According to PBEsol, a neutral cadmium monovacancy (VCd) (site 1 of 6) in ZnCd₆S₂Se₅ in #160 (vs. pure elements, 42 atoms/cell) has a defect formation energy of 3.21 eV. According to BEEF-vdW, a neutral F vacancy in WPO4F in C2/c (28-atom cell, from the pure elements) (remark: doubtful: it includes the strain energy of another functional's geometry) has a defect formation energy of 1.51 eV. According to BEEF-vdW, a neutral Pt-on-Ta antisite in TaRuPtPd in Pmmm (32-atom cell, from the pure elements) (remark: doubtful: it includes the strain energy of another functional's geometry) has a defect formation energy of 2.54 eV. At the r²SCAN level, a neutral tantalum monovacancy (VTa) in NiTaGe in #62 (at the Ta-rich extreme) shows a defect formation energy of 1.93 eV.